With r²SCAN, we obtain for tetragonal V₅GeSi₂ (I4/mcm, no. 140) an electrons per atom (filled shells, Si 3p) of 3.0 and a band centre from the Fermi level (filled shells, Si 3p) of -4.21 eV.
Calculations on elpasolite cesium sodium lanthanum bromide with r²SCAN+rVV10 yield a nearest neighbours (Na–Br) of 2.83 Å, a nearest neighbours (La–Br) of 2.90 Å and a nearest neighbours (Cs–Br) of 4.05 Å.